Simulation summary

compound & space group & functional & result \\
\hline
Sr3Cr2MnO9 & P63/mmc & PBE+U & unit-cell volume 359.4 Å³; number of formula units Z 2 \\
Nb2Ta4C5N & Cm & r²SCAN & unit-cell volume 273.6 Å³; number of formula units Z 2 \\
BaLi2GeSe4 & I-42m & HSEsol & unit-cell volume 398.9 Å³; number of atoms in the cell 16; volume per atom 24.93 Å³ \\
Re2TaSi & Fm-3m & r²SCAN & unit-cell volume (16 atoms) 235.4 Å³; volume per atom 14.71 Å³ \\